Calculated properties

Ca4OPSb (I4mm), CB electrons by r2SCAN+SOC → highest power factor over relaxation time (with a coefficient of at least 100 microvolt per K, 600 K) 7.8 ×10¹⁰ W/(m K² s)
post-perovskite sodium magnesium fluoride, CB electrons by r2SCAN+SOC → highest power factor over relaxation time (300 K) 3.1 ×10¹⁰ W/(m K² s), highest power factor over relaxation time (600 K) 8.7 ×10¹⁰ W/(m K² s), highest power factor over relaxation time (900 K) 16 ×10¹⁰ W/(m K² s)
As2Hg (P-3m1), CB electrons by HSE06+SOC → highest power factor over relaxation time (300 K) 14 ×10¹⁰ W/(m K² s), highest power factor over relaxation time (600 K) 48 ×10¹⁰ W/(m K² s), highest power factor over relaxation time (900 K) 96 ×10¹⁰ W/(m K² s)
BaPt4As6 (C2/c), electrons by HSE06+SOC → highest power factor over relaxation time (300 K) 5.2 ×10¹⁰ W/(m K² s), highest power factor over relaxation time (600 K) 14 ×10¹⁰ W/(m K² s), highest power factor over relaxation time (900 K) 25 ×10¹⁰ W/(m K² s)
paraelectric tin thiohypodiphosphate, CB electrons by HSE06+SOC → highest power factor over relaxation time (300 K) 8.0 ×10¹⁰ W/(m K² s), highest power factor over relaxation time (600 K) 18 ×10¹⁰ W/(m K² s), highest power factor over relaxation time (900 K) 28 ×10¹⁰ W/(m K² s)
BaLi2MgO8P2 (P-3), CB electrons by HSE06+SOC → highest power factor over relaxation time (with a coefficient of at least 100 microvolt per K, 300 K) 3.0 ×10¹⁰ W/(m K² s)
Sr2OI2 (Ibam), electrons by HSE06+SOC → highest power factor over relaxation time (300 K) 4.2 ×10¹⁰ W/(m K² s), highest power factor over relaxation time (600 K) 14 ×10¹⁰ W/(m K² s), highest power factor over relaxation time (900 K) 23 ×10¹⁰ W/(m K² s)
Ga2S2Se (Imm2), CB electrons by r2SCAN+SOC → highest power factor over relaxation time (300 K) 6.3 ×10¹⁰ W/(m K² s), highest power factor over relaxation time (600 K) 20 ×10¹⁰ W/(m K² s), highest power factor over relaxation time (900 K) 38 ×10¹⁰ W/(m K² s)
Cu3Se2TaTe2 (Cmm2), p-type carriers by r2SCAN+SOC → highest power factor over relaxation time (300 K) 8.3 ×10¹⁰ W/(m K² s), highest power factor over relaxation time (600 K) 26 ×10¹⁰ W/(m K² s), highest power factor over relaxation time (900 K) 42 ×10¹⁰ W/(m K² s)
Na2Mg(CO3)2 (R-3), electrons by HSE06+SOC → highest power factor over relaxation time (300 K) 4.6 ×10¹⁰ W/(m K² s), highest power factor over relaxation time (600 K) 13 ×10¹⁰ W/(m K² s), highest power factor over relaxation time (900 K) 22 ×10¹⁰ W/(m K² s)
ordered GeTe0.875Se0.125 (R3m), CB electrons by r2SCAN+SOC (remark: The undoped crystal's own electrons and holes change the coefficient by 10 μV/K or more up to 10¹⁹ per cm³ at 600 K and up to 10¹⁹ at 900 K, and the second set's often at heavier doping and lower temperature too. Those values, of which some even have their sign reversed, hang on the gap, and on giving electrons and holes the same relaxation time. r2SCAN usually makes a gap too narrow. HSE06 gives these bands a gap of 0.52 eV) → highest power factor over relaxation time (with a coefficient of at least 100 microvolt per K, 300 K) 2.7 ×10¹⁰ W/(m K² s)
barium hexathiohypodiphosphate (P21/c), CB electrons by r2SCAN+SOC → highest power factor over relaxation time (300 K) 17 ×10¹⁰ W/(m K² s), highest power factor over relaxation time (600 K) 24 ×10¹⁰ W/(m K² s), highest power factor over relaxation time (900 K) 27 ×10¹⁰ W/(m K² s)
AuCuIn2Se4 (I-42m), p-type carriers by r2SCAN+SOC (remark: The undoped crystal's own electrons and holes change the coefficient by 10 μV/K or more up to 10¹⁹ per cm³ at 300 K, up to 10²⁰ at 600 K and up to 10²⁰ at 900 K, and the second set's often at heavier doping and lower temperature too. Those values, of which some even have their sign reversed, hang on the gap, and on giving electrons and holes the same relaxation time. r2SCAN usually makes a gap too narrow. HSE06 gives these bands a gap of 0.22 eV) → highest power factor over relaxation time (with a coefficient of at least 100 microvolt per K, 300 K) 12 ×10¹⁰ W/(m K² s)
copper aluminum ditelluride (Pm), CB electrons by HSE06+SOC → highest power factor over relaxation time (300 K) 7.6 ×10¹⁰ W/(m K² s), highest power factor over relaxation time (600 K) 28 ×10¹⁰ W/(m K² s), highest power factor over relaxation time (900 K) 61 ×10¹⁰ W/(m K² s)
Al2As2Ga2O9 (Pbam), p-type carriers by r2SCAN+SOC → highest power factor over relaxation time (300 K) 21 ×10¹⁰ W/(m K² s), highest power factor over relaxation time (600 K) 28 ×10¹⁰ W/(m K² s), highest power factor over relaxation time (900 K) 28 ×10¹⁰ W/(m K² s)
ordered Mg0.5Cd0.5Se (R3m), CB electrons by r2SCAN+SOC → highest power factor over relaxation time (300 K) 1.6 ×10¹⁰ W/(m K² s), highest power factor over relaxation time (600 K) 4.4 ×10¹⁰ W/(m K² s), highest power factor over relaxation time (900 K) 7.9 ×10¹⁰ W/(m K² s)